According to PBEsol, In4Al3P4As3 [R3m] has a volume of the conventional unit cell (hexagonal axes) of 1020 Å³, a number of formula units Z of 3 and a volume per atom of 24.29 Å³. At the SevenNet-l3i5 (machine-learned potential) level, Ti5Co4Pt [P4/mmm] shows a unit cell volume of 136.7 Å³, a number of atoms in the cell of 10 and a volume per atom of 13.67 Å³. According to PBEsol, CrTi3P4 [P2/m] (remark: not the ground state) has a cell volume of 117.2 Å³, a number of formula units Z of 1 and a volume per atom of 14.65 Å³. According to HISS, NbPd2 [Fmmm] has a unit-cell volume of 187.9 Å³ and a number of formula units Z of 4. According to r2SCANh, Ag2S [P212121] has a cell volume (Z = 4) of 220.3 Å³ and a volume per atom of 18.36 Å³. At the r²SCAN level, EuSb2O4I [P4/mmm] shows a unit cell volume of 143.9 Å³ and a number of atoms in the cell of 8. According to r2SCAN+U, Zn2FeWO6 [P1] has a volume of the unit cell of 109.0 Å³ and a number of formula units Z of 1. According to r²SCAN, SnSi3Ge4 [P-43m] has a unit cell volume of 183.9 Å³ and a number of formula units Z of 1. According to PBE, CoAgC2 [Amm2] has a unit cell volume (Z = 2) of 87.50 Å³. According to PBEsol, NiAs-type scandium monotelluride has a unit-cell volume of 98.20 Å³ and a number of atoms in the cell of 4. At the r²SCAN level, Ti16AlSi31 [C2] shows a unit cell volume of 1348 Å³ and a number of atoms in the cell of 96. At the LDA level, ZrMoS5 [Pm] (remark: doubtful: the cell's symmetry or starting geometry may have kept it from a lower structure) shows a conventional cell volume of 155.7 Å³, a number of formula units Z of 1 and a volume per atom of 22.24 Å³.